Pb2PdS5U in Cmc21, No. 36 by DFT-r2SCAN -> hull distance 99 meV atom⁻¹, E_coh 4.24 eV per atom, density of states at the Fermi energy 0.21 per eV per atom, bare Sommerfeld coefficient 4.32 mJ/(mol K²), density ρ 6.96 g/cm3
K2Hg2SbAs in P3m1 by r²SCAN+rVV10 -> hull distance 18 meV atom⁻¹, E_coh 1.96 eV per atom, density of states at the Fermi energy 0.07 per eV per atom, bare Sommerfeld coefficient 0.96 mJ/(mol K²), density ρ 5.99 g/cm3, SOC-corrected formation energy -0.453 eV per atom
Ag3Br6Rb in P1, No. 1 by r²SCAN+rVV10 -> hull distance 47 meV atom⁻¹, E_coh 2.58 eV per atom, density of states at the Fermi energy 0.14 per eV per atom, bare Sommerfeld coefficient 3.4 mJ/(mol K²), density ρ 5.04 g/cm3
LaPSY in R3m, No. 160 by DFT-r2SCAN -> hull distance 24 meV atom⁻¹, E_coh 5.75 eV per atom, density of states at the Fermi energy 0.34 per eV per atom, bare Sommerfeld coefficient 3.20 mJ/(mol K²), density ρ 4.96 g/cm3